With r²SCAN, we obtain for intermetallic CaNi2Sn (space group P63/mmc, No. 194) a color coordinate L* of 73, an a* of -4, a b* value of 0.00 and a C* of 4.
With r2SCAN+rVV10, we obtain for Ba2Cu2SbP (space group P-6m2) a color coordinate L* of 69, an a* of -4, a b* value of 3 and a C* of 5.
With r²SCAN, we obtain for SmPdP (samarium palladium phosphide) (space group P63/mmc, No. 194) a color coordinate L* of 74, an a* of -3, a b* value of 13 and a C* of 13.
With r²SCAN, we obtain for intermetallic La3NiIn5 (space group P-62m, No. 189) a color coordinate L* of 79, an a* of 3, a b* value of -2 and a C* of 4.
With r²SCAN, we obtain for Au3GeSb (space group C2/m, No. 12) a color coordinate L* of 85, an a* of 0.00, a b* value of 3 and a C* of 3.
With r²SCAN, we obtain for intermetallic BaMg11Au (space group C2/m, No. 12) a color coordinate L* of 91, an a* of 0.00, a b* value of 1 and a C* of 1.
With r²SCAN, we obtain for intermetallic VMoRuPt (space group Pmmm, No. 47) a color coordinate L* of 84, an a* of 1, a b* value of 0.00 and a C* of 1.
Calculations on intermetallic BaSr2Au4 (space group Immm, No. 71) with r²SCAN yield a color coordinate L* of 73, an a* of -6, a b* value of 1 and a C* of 6.